Zr2Nb3Se (zirconium niobium selenide) (P4/nmm, No. 129), pair: Nb Zr
functional: a learned potential
cost of the cheapest exchange of two atoms by a learned potential, in cells that it relaxed and DFT didn't: 0.15 eV
height of the lowest other order in the smallest cells, or in any if it lies clearly below the crystal, by a learned potential, in cells that it relaxed and DFT didn't: 9 meV per atom

MnNi2Be2 intermetallic (P4/mmm, No. 123), pair: Mn Ni
functional: a learned potential
cost of the cheapest exchange of two atoms by a learned potential, in cells that it relaxed and DFT didn't: -0.52 eV
height of the lowest other order in the smallest cells, or in any if it lies clearly below the crystal, by a learned potential, in cells that it relaxed and DFT didn't: -47 meV per atom